With r2SCAN meta-GGA, we obtain for rhombohedral TaCo3 (space group R-3m, rhombohedral) a unit cell volume (hexagonal axes, Z = 9) of 426.2 Å³. With r2SCAN meta-GGA, we obtain for Na2CrTe2 (space group Pnnm) a volume of the unit cell of 304.7 Å³, a number of atoms in the cell of 10 and a volume per atom of 30.47 Å³. Calculations on tetragonal Au2CdSnTe4 (space group I-42m, tetragonal) with r2SCAN meta-GGA yield a unit cell volume (Z = 2) of 532.4 Å³ and a volume per atom of 33.28 Å³. With HSE06+D3(BJ), we obtain for triclinic Te5S (space group P1, triclinic) a unit cell volume of 179.9 Å³ and a number of atoms in the cell of 6. Calculations on Mg2Mn2SiGe (space group Imma) with r²SCAN+rVV10 (remark: not the ground state) yield a cell volume of 404.0 Å³ and a number of formula units Z of 4. With MACE-MPA-0 (machine-learned potential), we obtain for monoclinic PdNi2 (space group C2/c, monoclinic) a unit cell volume (Z = 4) of 150.2 Å³ and a volume per atom of 12.52 Å³. With r2SCAN meta-GGA, we obtain for HoIrSn (space group P-62m) a volume of the unit cell (Z = 3) of 186.7 Å³. With r2SCAN meta-GGA, we obtain for cubic ZrNb2H4 (space group Fd-3m, cubic) a unit cell volume (56 atoms) of 574.0 Å³ and a volume per atom of 10.25 Å³. Calculations on Ca2HfSnN4 (space group C2/m) with r²SCAN+rVV10 yield a unit cell volume of 207.8 Å³, a number of formula units Z of 2 and a volume per atom of 12.99 Å³. Calculations on CaSiN2 (space group I-42d) with HSE06 hybrid DFT yield a unit cell volume (16 atoms) of 191.6 Å³ and a volume per atom of 11.97 Å³. With LAK, we obtain for trigonal BaBeSbH (space group P3m1, trigonal) a volume of the unit cell of 89.20 Å³ and a number of atoms in the cell of 4. With PET-MAD-S 1.6+D3(BJ) (machine-learned potential), we obtain for tetragonal LaOF (space group P4/nmm, tetragonal) a unit cell volume of 92.86 Å³ and a number of atoms in the cell of 6.